First-principles data

compound & symmetry & theory & difference between the direct and fundamental band gaps (HSE06+SOC) [eV] & E$_{g}$(HSE06) − E$_{g}$(HSE06+SOC) [eV] \\
\hline
BiRb$_{2}$SbTe$_{4}$ & R-3m, No. 166 & HSE06 with spin-orbit coupling & 0.30 & 0.48 \\